{"formula": "Zn2(O2)F4", "sg": "C2/m", "xc": "r²SCAN+rVV10", "theoretical minimum direct band gap [eV]": 2.97}
{"formula": "tetragonal ScCrRu4Ga2", "sg": "P4/mmm", "xc": "DFT-r2SCAN", "Sc 3d PDOS at EF (states/eV/Sc atom)": 0.33, "Cr 3d PDOS at EF (states/eV/Cr atom)": 0.48, "Ru 4d PDOS at EF (states/eV/Ru atom)": 0.91, "Ga 4s PDOS at EF (states/eV/Ga atom)": 0.056, "Ga 4p PDOS at EF (states/eV/Ga atom)": 0.20}
{"formula": "olivine lithium nickel phosphate", "xc": "rev-vdW-DF2", "enthalpy of formation [eV per atom]": -2.0}
{"formula": "EuO", "sg": "Fm-3m", "xc": "PBE0", "Debye temperature TD [K]": 352, "experiment": "Debye temperature = 350 K"}
{"formula": "orthorhombic CaZnO2", "sg": "Pna21", "case": "Ca vacancy, in the growth that favours it most", "xc": "r²SCAN with HSE06 band edges", "defect formation energy E^f for a mid-gap Fermi level [eV]": 1.97}
{"formula": "SnPb2Si13", "sg": "P-42m", "case": "-1.2% biaxial strain in the (001) plane", "xc": "DFT-r2SCAN", "a-axis lattice constant [angstrom]": 5.597, "lattice parameter c [angstrom]": 11.53, "crystallographic density Dx [g/cm3]": 4.131, "average nearest-neighbor distance ⟨dNN⟩ [angstrom]": 2.410, "smallest first-neighbour distance of lead [angstrom]": 2.578, "maximum first-shell bond length around lead [angstrom]": 2.590}
{"formula": "chalcopyrite zinc silicon phosphide", "sg": "I-42d", "xc": "Boltzmann equation in r²SCAN", "wave-like tunneling fraction of the lattice thermal conductivity at 300 K from the Boltzmann transport equation with r2SCAN [%]": 0.58, "κL,max/κL,min at 300 K (r2SCAN, BTE)": 1.01, "lowest principal lattice thermal conductivity at 300 K from the phonon Boltzmann equation with r2SCAN force constants [W m⁻¹ K⁻¹]": 27.62, "mean relative phonon linewidth at 300 K (BTE, r2SCAN) [%]": 0.62, "mean κ_lat at T = 300 K obtained by solving the phonon Boltzmann equation with r2SCAN force constants [W m⁻¹ K⁻¹]": 27.70}
{"formula": "orthorhombic SrZnHf2N4", "sg": "Cmcm", "xc": "r²SCAN shifted to the HSE06 gap", "theoretical absorption onset energy minus bandgap [eV]": 0.52, "direct absorption onset at α = 10 μm⁻¹ [eV]": 3.10, "linear absorption coefficient (direct transitions, 589 nm) [per μm]": 1.1, "ideal solar cell efficiency η (thickness L = 0.5 μm, direct absorption) [%]": 15.8}
{"formula": "monoclinic Sb3Se4", "sg": "C2/m", "xc": "r²SCAN+rVV10", "energy per unit area required to peel a layer from the bulk [meV/Å^2]": 18.7, "exfoliation energy per atom [meV/atom]": 41, "Fermi-level DOS of the isolated layer [per eV per atom]": 0.18, "work function W of the 2D sheet [eV]": 4.65, "single-layer thickness (outermost atoms, center to center) [angstrom]": 10.02}
{"formula": "Cu2FeBr6", "sg": "C2/c", "xc": "r²SCAN+U+rVV10", "plasma frequency [eV]": 0.53, "Fermi-surface rms average of vF [×10⁵ m/s]": 1.10, "ρ0λ product [×10⁻¹⁶ Ω m²]": 215, "ωp,min [eV]": 0.23, "maximum plasma frequency [eV]": 0.86, "ρλ product along the best axis [×10⁻¹⁶ Ω m²]": 89.1}
{"formula": "double perovskite LiLa2OsO6", "xc": "DFT-r2SCAN", "vibrational Helmholtz free energy at 50 K [meV/atom]": 59, "vibrational Helmholtz free energy at 100 K [meV/atom]": 57, "vibrational Helmholtz free energy at 200 K [meV/atom]": 46, "vibrational Helmholtz free energy at 298 K [meV/atom]": 28, "vibrational Helmholtz free energy at 600 K [meV/atom]": -67, "vibrational Helmholtz free energy at 1000 K [meV/atom]": -250}
{"formula": "marcasite iron disulfide", "sg": "Pnnm", "case": "at 600 K", "xc": "DFT-r2SCAN", "a-axis κph within one 100 nm crystallite [W m⁻¹ K⁻¹]": 17, "b-axis lattice thermal conductivity of a single 100 nm grain [W m⁻¹ K⁻¹]": 18, "lattice thermal conductivity along the c axis within a single 100 nm grain [W m⁻¹ K⁻¹]": 26}
{"formula": "triclinic SmCuW2O8", "sg": "P-1", "xc": "DFT-r2SCAN", "remark": "4f levels left out", "E above hull [meV/atom]": 20, "crystallographic density Dx [g/cm3]": 7.58, "formation energy with SOC [eV per atom]": -2.433}
{"formula": "orthorhombic zinc metasilicate", "sg": "Ibam", "case": "-2% uniaxial strain along [001]", "xc": "DFT-r2SCAN", "theoretical Eg^dir [eV]": 4.216}
{"formula": "orthorhombic Sr4PdZn3", "sg": "Pmm2", "xc": "DFT-r2SCAN", "remark": "metallic, and in good metals electrons carry most of the heat", "ratio of bulk modulus to shear modulus": 2.22, "longitudinal sound velocity vL [km/s]": 3.19, "shear wave velocity [km/s]": 1.69, "mean acoustic wave velocity [km/s]": 1.89, "Debye temperature TD [K]": 180, "minimal lattice thermal conductivity (k_min) [W m⁻¹ K⁻¹]": 0.38}
{"formula": "monoclinic Ba2Ti4O9F2", "sg": "C2/m", "case": "Nb substituting for Ti, site 4i at 0.12 0 0.55", "xc": "DFT-HSE06", "(+/0) donor level above the valence band [eV]": 3.76, "(+/0) donor level below the conduction band [eV]": 0.35}
{"formula": "monoclinic CoRh2", "sg": "Cm", "xc": "G0W0@PBEsol", "electron lifetime at 2 eV (G0W0 on PBEsol) [fs]": 3.2, "electron inelastic mean free path at 2 eV (G0W0 on top of PBEsol) [nm]": 3.1, "electron inelastic mean free path at 5 eV (G0W0 on top of PBEsol) [nm]": 1.5, "PBEsol+G0W0 quasiparticle lifetime of holes 2 eV below the Fermi level [fs]": 2.5, "hole inelastic mean free path at 2 eV (G0W0 on top of PBEsol) [nm]": 0.6, "ratio of majority-spin to minority-spin electron inelastic mean free paths at 2 eV (G0W0 on PBEsol)": 2.5}
{"formula": "NdFe4Sb12 skutterudite", "xc": "DFT-r2SCAN", "number of electrons in occupied 5p states per Sb atom": 3.3, "occupied Sb 5p band center relative to the Fermi level [eV]": -3.25}
{"formula": "trigonal SrPtF6", "sg": "P-31c", "xc": "r²SCAN shifted to the HSE06 gap", "direct absorption onset at α = 1 μm⁻¹ [eV]": 5.13, "theoretical absorption onset energy minus bandgap [eV]": 0.24, "direct absorption onset at α = 10 μm⁻¹ [eV]": 7.40, "linear absorption coefficient (direct transitions, 589 nm) [per μm]": 0.00, "ideal solar cell efficiency η (thickness L = 0.5 μm, direct absorption) [%]": 0.0}
{"formula": "monoclinic TiTeSe4", "sg": "C2/m", "xc": "r²SCAN+rVV10", "number of electrons in occupied 3d states per Ti atom": 2.6, "normalized first moment of the occupied Ti 3d projected density of states about the VBM [eV]": -2.99, "number of electrons in occupied 5s states per Te atom": 1.9, "normalized first moment of the occupied Te 5s projected density of states about the VBM [eV]": -12.24, "number of electrons in occupied 5p states per Te atom": 3.2, "number of electrons in occupied 4p states per Se atom": 4.5}
{"formula": "eulytite-type bismuth germanate", "case": "interstitial Bi", "xc": "DFT-HSE06", "(3+/+) transition level above the valence band [eV]": 2.63, "(3+/+) transition level below the conduction band [eV]": 2.32, "(2−/3−) triple acceptor level above the valence band [eV]": 4.01, "(2−/3−) triple acceptor level below the conduction band [eV]": 0.95}
{"formula": "orthorhombic La6GeS4", "sg": "Cmcm", "xc": "r²SCAN+rVV10", "La 5d PDOS at EF (states/eV/La atom)": 0.90, "La 4f PDOS at EF (states/eV/La atom)": 0.15, "Ge 4s PDOS at EF (states/eV/Ge atom)": 0.006, "Ge 4p PDOS at EF (states/eV/Ge atom)": 0.14, "S 3p PDOS at EF (states/eV/S atom)": 0.064}
{"formula": "alpha-silicon nitride", "sg": "P31c", "case": "Ta interstitial", "xc": "r²SCAN with HSE06 band edges", "remark": "further charges may be stable", "FWHM at 300 K of the luminescence from electron capture by a centre of charge +2 [eV]": 0.51}
{"formula": "AgCuPS4", "sg": "I-4", "xc": "DFT-HSE06", "theoretical E_gap [eV]": 0.0}
{"formula": "Cm ScAl3N4 (010) [wurtzite (11-20)]/P3121 GeO2 (10-10)", "xc": "r²SCAN+rVV10 with HSE06 band edges", "valence band offset ΔEv (positive if lower in the substrate) [eV]": 1.38, "conduction band offset ΔEc (positive if lower in the substrate) [eV]": 0.99}
{"formula": "Fddd TiSi2 (010) on a Pm-3m BaSnO3 (100) substrate", "xc": "r²SCAN+rVV10", "remark": "this method failed a lab check: work of separation", "work of separation [J/m²]": 2.31}
{"formula": "cubic thorium(IV) phosphide", "sg": "I-43d", "case": "at 300 K", "xc": "DFT-r2SCAN", "frequency ω at which the normalized cumulative κL reaches 50% [cm^-1]": 55, "frequency ω at which the normalized cumulative κL reaches 90% [cm^-1]": 112}
{"formula": "triclinic NiTa2F12", "sg": "P-1", "xc": "r²SCAN+U+rVV10", "me* [m0]": 24.00}
{"formula": "inverse spinel cobalt gallate", "sg": "Imma", "case": "at 300 K", "xc": "r²SCAN+U", "frequency at 50% cumulative lattice thermal conductivity for 100 nm grains [cm^-1]": 110, "frequency at 90% cumulative lattice thermal conductivity for 100 nm grains [cm^-1]": 270}
{"formula": "monoclinic Sn4GeSe10", "sg": "C2/m", "case": "two-dimensional (2D) nanosheet, 1 layer", "xc": "HSE06+D3", "energy of cleavage [J/m²]": 0.2}
{"formula": "P21/m MoTe2 (001) on a Fm-3m Ni (110) substrate", "xc": "r²SCAN+rVV10", "work of separation [J/m²]": 1.67, "shortest interatomic distance across the interface [angstrom]": 2.46, "work function difference (film minus the substrate) [eV]": 0.399}
{"formula": "monoclinic Mg2CuGa", "sg": "P21/m", "xc": "DFT-r2SCAN", "remark": "metallic, and in good metals electrons carry most of the heat", "ratio of bulk modulus to shear modulus": 1.86, "longitudinal sound velocity vL [km/s]": 5.00, "shear wave velocity [km/s]": 2.80, "mean acoustic wave velocity [km/s]": 3.11, "Debye temperature TD [K]": 359, "minimal lattice thermal conductivity (k_min) [W m⁻¹ K⁻¹]": 0.88}